First-principles data

band alignment (HSE06, as a correction to r2SCAN+rVV10) predicts that HgAg<sub>2</sub>SiTe<sub>4</sub>(0 0 1) surface (space group I-42m, no. 121) has a lesser of the H₂ and O₂ evolution margins in neutral water at the lowest-energy facet with the HSE06 hybrid functional of -0.35 eV.